Simulation summary

| compound | theory | ⟨m_h*⟩ [mₑ] |
|---|---|---|
| B3 magnesium telluride | r²SCAN, without spin-orbit coupling, averaged at 300 K, over all directions | 0.98 |